At the r²SCAN+U level, Ra2CrF6 (Cmce) shows a formation energy relative to the convex hull of 23 meV/atom, a ρ of 6.82 g cm⁻³ and a formation energy E_f calculated with spin–orbit coupling (SOC) of -3.650 eV atom⁻¹. According to DFT-r2SCAN, K₅NpO₈ (I-4) has a formation energy relative to the convex hull of 61 meV/atom, a cohesive energy of 4.12 eV atom⁻¹, a ρ of 4.04 g cm⁻³ and a formation energy E_f calculated with spin–orbit coupling (SOC) of -1.897 eV atom⁻¹. At the r²SCAN+rVV10 level, TlAcSnCl6 (P42nm) shows a formation energy relative to the convex hull of 139 meV/atom, a cohesive energy of 3.81 eV atom⁻¹, a ρ of 3.98 g cm⁻³ and a formation energy E_f calculated with spin–orbit coupling (SOC) of -1.838 eV atom⁻¹. According to r²SCAN+rVV10, ReK₂I₂Br₄ (C2/m) has a formation energy relative to the convex hull of 8 meV/atom, a cohesive energy of 3.12 eV atom⁻¹, a ρ of 4.63 g cm⁻³ and a formation energy E_f calculated with spin–orbit coupling (SOC) of -1.029 eV atom⁻¹. According to DFT-r2SCAN, FrK₂ScP₂O₈ (P-3m1) has a formation energy relative to the convex hull of 0.0 meV/atom, a ρ of 4.24 g cm⁻³ and a formation energy E_f calculated with spin–orbit coupling (SOC) of -2.771 eV atom⁻¹. According to r²SCAN+rVV10, CeNa₂N₂ (P-3m1) has a formation energy relative to the convex hull of 62 meV/atom, a cohesive energy of 4.02 eV atom⁻¹ and a ρ of 4.78 g cm⁻³. According to r²SCAN+rVV10, TlBr (Cmcm) has a formation energy relative to the convex hull of 9 meV/atom, a cohesive energy of 2.86 eV atom⁻¹, a ρ of 7.22 g cm⁻³ and a formation energy E_f calculated with spin–orbit coupling (SOC) of -0.862 eV atom⁻¹. In the lab, TlBr (CsCl type, Pm-3m) shows a density of 7.453 g/cm³ (powder, 301 K, X-ray diffraction). In the lab, TlBr (Pm-3m) shows a cohesive energy of 111.5 kcal/mol and a formation enthalpy of -173.2 kJ/mol (298.15 K). At the r²SCAN+rVV10 level, BiNaCs₂Cl₆ (R-3) shows a formation energy relative to the convex hull of 0.0 meV/atom, a cohesive energy of 3.25 eV atom⁻¹, a ρ of 3.78 g cm⁻³ and a formation energy E_f calculated with spin–orbit coupling (SOC) of -1.894 eV atom⁻¹. At the DFT-r2SCAN level, pyrite-type CoPS shows a formation energy relative to the convex hull of 16 meV/atom, a cohesive energy of 4.28 eV atom⁻¹ and a ρ of 5.13 g cm⁻³. When CoPS (pyrite-type derivative) is measured, the density is 5.08 g/cm³ (298 K, tetragonal, X-ray density). According to r²SCAN+U, Pt₂CoNa₂O₆ (C2/m) has a formation energy relative to the convex hull of 0.0 meV/atom, a ρ of 7.44 g cm⁻³ and a formation energy E_f calculated with spin–orbit coupling (SOC) of -1.254 eV atom⁻¹. According to DFT-r2SCAN, Zn₄CsP₃ (P4/mmm) has a formation energy relative to the convex hull of 0.0 meV/atom, a cohesive energy of 2.51 eV atom⁻¹ and a ρ of 4.72 g cm⁻³. At the r²SCAN+rVV10 level, ZnLaTlSe₃ (Cmcm) shows a formation energy relative to the convex hull of 42 meV/atom, a cohesive energy of 4.06 eV atom⁻¹, a ρ of 6.23 g cm⁻³ and a formation energy E_f calculated with spin–orbit coupling (SOC) of -1.304 eV atom⁻¹. According to r²SCAN+U+rVV10, C6H12MnO14P2 (P-1) has a formation energy relative to the convex hull of 132 meV/atom and a ρ of 2.18 g cm⁻³. According to DFT-r2SCAN, RuLaSr₂O₆ (C2/m) has a formation energy relative to the convex hull of 36 meV/atom, a cohesive energy of 5.71 eV atom⁻¹ and a ρ of 5.76 g cm⁻³. According to DFT-r2SCAN, BaSi₂O₄(OH)₂·2H₂O (P2₁/c) has a formation energy relative to the convex hull of 0.0 meV/atom, a cohesive energy of 4.88 eV atom⁻¹ and a ρ of 3.11 g cm⁻³. In experiments on it, the density is 3.14 g/cm³ (krauskopfite, single crystal, measured specific gravity). According to r²SCAN+rVV10, CuRbCs₄O₂Se (P4/mmm) has a formation energy relative to the convex hull of 20 meV/atom, a cohesive energy of 3.05 eV atom⁻¹ and a ρ of 4.27 g cm⁻³. At the r²SCAN+rVV10 level, NpTl₄Se₄ (C2/m) shows a formation energy relative to the convex hull of 0.0 meV/atom, a cohesive energy of 3.67 eV atom⁻¹, a ρ of 8.38 g cm⁻³ and a formation energy E_f calculated with spin–orbit coupling (SOC) of -0.824 eV atom⁻¹. At the r²SCAN+rVV10 level, Sn₂Tl₂CsCl₇ (Imm2) shows a formation energy relative to the convex hull of 62 meV/atom, a cohesive energy of 3.18 eV atom⁻¹, a ρ of 4.21 g cm⁻³ and a formation energy E_f calculated with spin–orbit coupling (SOC) of -1.342 eV atom⁻¹. At the DFT-r2SCAN level, TaMnCu₆S₈ (P-4m2) shows a formation energy relative to the convex hull of 19 meV/atom, a cohesive energy of 4.23 eV atom⁻¹, a ρ of 4.49 g cm⁻³, a formation energy E_f calculated with spin–orbit coupling (SOC) of -0.591 eV atom⁻¹ and an E_coh (SOC) of 4.19 eV atom⁻¹. According to r²SCAN+rVV10, WLiNaS₄ (Cmcm) has a formation energy relative to the convex hull of 61 meV/atom, a cohesive energy of 4.30 eV atom⁻¹, a ρ of 3.39 g cm⁻³ and a formation energy E_f calculated with spin–orbit coupling (SOC) of -0.945 eV atom⁻¹. At the r²SCAN+rVV10 level, RbBa2PuBr8 (Pmmm) shows a formation energy relative to the convex hull of 63 meV/atom, a cohesive energy of 3.95 eV atom⁻¹, a ρ of 4.79 g cm⁻³ and a formation energy E_f calculated with spin–orbit coupling (SOC) of -2.199 eV atom⁻¹. At the r²SCAN+rVV10 level, C₁₆H₉F₄IN₄O (P-1) shows a formation energy relative to the convex hull of 389 meV/atom, a cohesive energy of 5.09 eV atom⁻¹, a ρ of 2.07 g cm⁻³ and a formation energy E_f calculated with spin–orbit coupling (SOC) of -0.189 eV atom⁻¹. At the r²SCAN+rVV10 level, MgCl2·2H2O (C2/m) shows a formation energy relative to the convex hull of 0.0 meV/atom, a cohesive energy of 3.68 eV atom⁻¹ and a ρ of 1.99 g cm⁻³. According to DFT-r2SCAN, Tb₃Sm₅N₈ (R-3m) (remark: 4f levels left out) has a formation energy relative to the convex hull of 6 meV/atom and a ρ of 8.87 g cm⁻³. At the r²SCAN+rVV10 level, AgTe (Pnma) shows a formation energy relative to the convex hull of 8 meV/atom, a cohesive energy of 2.89 eV atom⁻¹, a ρ of 7.55 g cm⁻³ and a formation energy E_f calculated with spin–orbit coupling (SOC) of -0.046 eV atom⁻¹. As measured, it has a density of 7.51 g/cm³ (empressite, 298 K). According to r²SCAN+U, FeVF6 (R-3) has a formation energy relative to the convex hull of 1 meV/atom and a ρ of 3.66 g cm⁻³. According to r²SCAN+U+rVV10, VSnI₄ (C2/m) has a formation energy relative to the convex hull of 27 meV/atom, a ρ of 5.06 g cm⁻³ and a formation energy E_f calculated with spin–orbit coupling (SOC) of -0.602 eV atom⁻¹. According to DFT-r2SCAN, alpha-Cd3P2 (P42/nmc) has a formation energy relative to the convex hull of 0.0 meV/atom, a cohesive energy of 2.15 eV atom⁻¹ and a ρ of 5.56 g cm⁻³. As measured, it has a density of 5.6 g/cm³ (tetragonal Zn3P2 type, X-ray). At the r²SCAN+rVV10 level, Ba₃S₄Br₂ (C2/c) shows a formation energy relative to the convex hull of 7 meV/atom, a cohesive energy of 4.41 eV atom⁻¹ and a ρ of 4.18 g cm⁻³. At the DFT-r2SCAN level, IrGa₂O₆ (Pnnm) shows a formation energy relative to the convex hull of 118 meV/atom, a cohesive energy of 4.68 eV atom⁻¹, a ρ of 7.36 g cm⁻³ and a formation energy E_f calculated with spin–orbit coupling (SOC) of -1.380 eV atom⁻¹. According to DFT-r2SCAN, Na3Ho2BiO6 (C2/m) (remark: 4f levels left out) has a formation energy relative to the convex hull of 29 meV/atom, a ρ of 6.95 g cm⁻³ and a formation energy E_f calculated with spin–orbit coupling (SOC) of -2.496 eV atom⁻¹. At the DFT-r2SCAN level, FrNa2F3 (I4/mmm) shows a formation energy relative to the convex hull of 31 meV/atom, a ρ of 5.08 g cm⁻³ and a formation energy E_f calculated with spin–orbit coupling (SOC) of -2.857 eV atom⁻¹.